r2SCAN+rVV10 gives Sr3BiN(100) [Pm-3m] with a ZrC(100) [Fm-3m] overlayer a minimum interfacial distance of 2.05 Å and an interface dipole Δ of 1.98 eV.